According to GGA-PBEsol, CaCuPtSi2 (I-4m2) (+2.4% biaxial strain in the (001) plane) (remark: without LO-TO splitting) has a highest-frequency Γ mode without LO–TO splitting of 403 cm^-1.
At the r2SCAN+rVV10 level, orthorhombic Cu₂HgSiTe₂Se₂ (Fmm2) (remark: without LO-TO splitting) shows a highest-frequency Γ mode without LO–TO splitting of 383 cm^-1.